Computed values

When NiCu₃Ti₂ (Cmmm, no. 65) is calculated with PBEsol+DMFT, the linear specific heat coefficient γ is 22.308 mJ/(mol K²).
When Mo₂WSi₆ (C222, no. 21) is calculated with PBEsol, the lowest zone-center optical phonon frequency (negative if imaginary) is 169.6 cm-1, the mean linear expansion coefficient α at 300 K is 6.872 ppm/K, the Gruneisen gamma at 300 K is 1.759, the CP(T = 300 K) is 192.51 J/(mol K) and the S_298.15 is 184.86 J/(mol K).